Formula & Space group & System & Method & Remark & Result & lab value \\
\hline
orthorhombic Fe₂Si & No. 63 & - & DFT-r2SCAN & - & EFG tensor eigenvalue V_zz for Si 0.54 ×10²¹ V/m²; quadrupole asymmetry parameter for silicon 0.15 & - \\
monoclinic Cu₂Mg₁₁O₁₃ & No. 12 & - & DFT-r2SCAN & - & energy above the convex hull 29 meV atom⁻¹; cohesive energy of the solid 5.05 eV atom⁻¹; crystal density 4.11 g/cm³ & - \\
MgTi2O5 & C2/c & electrons & r2SCAN+SOC & - & maximum S²σ/τ at 300 K 16 ×10¹⁰ W/(m K² s); maximum S²σ/τ at 600 K 28 ×10¹⁰ W/(m K² s); maximum S²σ/τ at 900 K 30 ×10¹⁰ W/(m K² s) & - \\
MgCN2 & P63/mmc & Li on Mg's site, in the growth that favours it most & r2SCAN with HSE06 band edges & further charges may be stable & defect formation energy of the 0 charge state for E_F at the valence band edge 2.42 eV; defect formation energy of the -1 charge state for E_F at the valence band edge 3.43 eV & - \\
trigonal InGaUCl₆ & No. 163 & - & DFT-HSE06 & - & magnitude of the largest U magnetic moment within atomic spheres 1.88 Bohr magnetons & - \\
tetragonal LaGdCu₂O₂S₂ & No. 99 & - & DFT-r2SCAN & - & La 5d electron count per atom (filled states) 1.3; mean energy of the filled lanthanum 5d states measured from the valence band edge -4.04 eV; La 4f electron count per atom (filled states) 0.2; mean energy of the filled lanthanum 4f states measured from the valence band edge -2.99 eV; Gd 5d electron count per atom (filled states) 1.3; mean energy of the filled gadolinium 5d states measured from the valence band edge -4.03 eV & - \\
monoclinic NaBa₂Cu₃S₅ & No. 12 & - & r2SCAN0 & - & calculated band gap 2.52 eV & - \\
orthorhombic BaSrCuGe₂Si & No. 69 & - & DFT-r2SCAN & - & Ge 4p electron count per atom (filled states) 3.4; centroid of the occupied Ge 4p PDOS (E_F = 0) -2.68 eV; Si 3p electron count per atom (filled states) 3.4; centroid of the occupied Si 3p PDOS (E_F = 0) -2.62 eV & - \\
rhombohedral Li₃Ir₂Ga₃ & No. 160 & iridium-193 Mössbauer spectra & DFT-r2SCAN & - & average isomer shift relative to Ir metal 0.63 mm/s & - \\
tetragonal Mg₂TiPt₃ & No. 123 & - & DFT-r2SCAN & - & density of states at the Fermi level 0.38 per eV per atom & - \\
beta-TeO₃ & - & - & DFT-r2SCAN & - & per-axis rms displacement of Te atoms from equilibrium at 0 K 0.026 angstrom; per-axis rms displacement of O atoms from equilibrium at 0 K 0.053 angstrom & - \\
double perovskite Sr₂CeIrO₆ & - & - & DFT-r2SCAN & - & O 2p electron count per atom (filled states) 4.9; centroid of the occupied O 2p PDOS (E_F = 0) -3.85 eV & - \\
SrCoNpO5 & C2/c & - & r2SCAN+U & - & hole effective mass m_h* at 14° to the [101] axis 3.4 mₑ; hole mass transverse to that direction 3.0 mₑ & - \\
monoclinic Hf₄Zr₃CN₆ & No. 8 & - & DFT-PBEsol & - & density of states within about 0.4 eV of the Fermi energy 0.299 states/eV per atom & - \\
monoclinic CsHfAsSe & No. 11 & - & DFT-r2SCAN & - & formation enthalpy -1.24 eV atom⁻¹ & - \\
wurtzite CdSe & - & -1% uniaxial deformation along [11̄00] & LDA+SOC & - & calculated band gap 0.18 eV & unstrained CdSe (hexagonal, P63mc): band gap 1.7 eV \\
orthorhombic PbTi₂O₆ & No. 60 & - & r2SCANh & - & high-frequency dielectric constant 6.01; min. optical phonon freq. (Γ point) 67 1/cm; highest phonon frequency at Γ with the non-analytical term correction 842 1/cm & - \\
GaPSe2S2 & P222 & - & r2SCAN+rVV10 shifted to the HSE06 gap & - & direct absorption onset at α = 1 μm⁻¹ 2.91 eV; calculated optical absorption onset relative to E_g 0.35 eV; direct absorption onset at α = 10 μm⁻¹ 3.77 eV; direct absorption coefficient at 589 nm 0.00 per μm; photovoltaic efficiency limit of a 0.5 μm film from direct optical transitions 4.7 % & - \\
monoclinic NiFe₂(PO₄)₂ & No. 4 & - & r2SCAN+U & - & energy above the convex hull 15 meV atom⁻¹; crystal density 4.07 g/cm³ & - \\
monoclinic Ti₆VNi₅ & No. 10 & - & DFT-r2SCAN & - & EFG tensor eigenvalue V_zz for V -2.00 ×10²¹ V/m²; quadrupole asymmetry parameter for vanadium 0.55; magnitude of the V quadrupole coupling constant 2.51 MHz; highest zero-field quadrupole resonance frequency of the V nuclei 0.521 MHz & - \\
InSiTe3 & P-31m & - & r2SCAN+rVV10 & - & VB1–VB2 splitting 0.10 eV & - \\
monoclinic Gd₂Mo₃O₁₂ & No. 15 & - & DFT-r2SCAN & without LO-TO splitting & top zone-centre optical mode 929 1/cm & - \\
trigonal NiRhSn₂ & No. 164 & - & DFT-r2SCAN & - & absorptive part of the interband relative permittivity at 3 eV 8.7; absorptive part of the interband relative permittivity at 5 eV 8.9 & - \\
tetragonal AgAu₂Bi & No. 123 & - & DFT-r2SCAN & - & CIELAB lightness L* 83; a* coordinate in CIELAB color space 3; CIELAB yellow-blue coordinate b* 2; CIELAB chroma 4 & - \\
monoclinic Y₄GaTe₂S & No. 10 & - & r2SCAN+rVV10 & - & Y 4d partial density of states at the Fermi level per eV per Y atom 0.60; Ga 4s partial density of states at the Fermi level per eV per Ga atom 0.004; Ga 4p partial density of states at the Fermi level per eV per Ga atom 0.37; Te 5s partial density of states at the Fermi level per eV per Te atom 0.003; Te 5p partial density of states at the Fermi level per eV per Te atom 0.091; S 3p partial density of states at the Fermi level per eV per S atom 0.039 & - \\
rhombohedral CdSc₄Ir₂ & No. 166 & - & rMS-RPBEl & - & density of states within about 0.2 eV of the Fermi energy 0.667 states/eV per atom & - \\
orthorhombic Na₂TiSiS₅ & No. 36 & - & DFT-r2SCAN & - & energy above the convex hull 41 meV atom⁻¹; cohesive energy of the solid 4.17 eV atom⁻¹; crystal density 2.49 g/cm³ & - \\
tetragonal ScHfSn & No. 129 & - & HSEsol+SOC & - & calculated band gap 0.00 eV & - \\
orthorhombic V₃Fe₅ & No. 65 & - & DFT-r2SCAN & - & formation enthalpy -0.07 eV atom⁻¹ & - \\
Gd₀.₂₅Er₀.₇₅PdSi & No. 59 & substitutionally disordered alloy & DFT-r2SCAN & - & average magnitude of the local Gd spin moment (atomic spheres, Er 4f moments excluded) 7.06 Bohr magnetons & - \\
hexagonal Ca₆MnP₅ & No. 193 & - & r2SCAN+rVV10 & - & volume 27.0 Å³ per atom & - \\
tetragonal TiNb₂Si₂ & No. 127 & (001) in-plane biaxial strain of -0.75% & PET-OMat-S (machine-learned potential) & - & volume 15.6 Å³ per atom & - \\